{"compound": "Rb3VO3Se", "space_group": "R3c", "method": "r2SCAN+rVV10", "energy above the convex hull [meV atom⁻¹]": 15, "cohesive energy of the solid [eV per atom]": 4.48, "ρ_calc [g/cm3]": 3.67}
{"compound": "tetragonal RbNaSe", "space_group": "P4/nmm, tetragonal", "method": "r2SCAN+rVV10", "energy above the convex hull [meV atom⁻¹]": 0.0, "cohesive energy of the solid [eV per atom]": 2.86, "ρ_calc [g/cm3]": 3.42}
{"compound": "monoclinic C₄H₁₆Ga₂MnN₄S₄", "space_group": "C2/c, monoclinic", "method": "r2SCAN+rVV10", "energy above the convex hull [meV atom⁻¹]": 69, "cohesive energy of the solid [eV per atom]": 3.92, "ρ_calc [g/cm3]": 2.26}
{"compound": "orthorhombic NaCa₂Cl₅", "space_group": "Cmcm, orthorhombic", "method": "r2SCAN+rVV10", "energy above the convex hull [meV atom⁻¹]": 51, "cohesive energy of the solid [eV per atom]": 4.11, "ρ_calc [g/cm3]": 1.97}
{"compound": "monoclinic MgV₂O₆", "space_group": "C2/c, monoclinic", "method": "r²SCAN", "energy above the convex hull [meV atom⁻¹]": 0.0, "cohesive energy of the solid [eV per atom]": 5.80, "ρ_calc [g/cm3]": 3.04}
{"compound": "orthorhombic Sr₃B₂N₄", "space_group": "Immm, orthorhombic", "experiment": "Sr3B2N4 (α, cubic, Im-3m): density 3.8 g/cm³ (calculated from X-ray cell)", "method": "r²SCAN", "energy above the convex hull [meV atom⁻¹]": 52, "cohesive energy of the solid [eV per atom]": 5.34, "ρ_calc [g/cm3]": 3.92}
{"compound": "K3PrTm2Te6", "space_group": "C2/m", "method": "r2SCAN+rVV10", "remark": "4f levels left out", "energy above the convex hull [meV atom⁻¹]": 5, "ρ_calc [g/cm3]": 5.36, "E_form (SOC) [eV per atom]": -1.625}
{"compound": "ZnSnP2O7", "space_group": "P-1", "method": "r²SCAN", "energy above the convex hull [meV atom⁻¹]": 53, "cohesive energy of the solid [eV per atom]": 4.92, "ρ_calc [g/cm3]": 4.34, "E_form (SOC) [eV per atom]": -2.068}